r2SCAN+rVV10 with independent particles and HSE06's gap, at 589 nm run on KSbBr4 (P2/c) finished: double refraction at 589 nm (if that is longer than the direct-gap wavelength) = 0.136, n at 589 nm (for ħω < direct Eg) = 2.22